| Formula | Space group | Functional | Lowest optical phonon at the zone centre (negative if imaginary) [cm⁻¹] |
|---|---|---|---|
| TiNiAl | P63/mmc | MACE-MPA-0 (machine-learned potential) | 95.25 |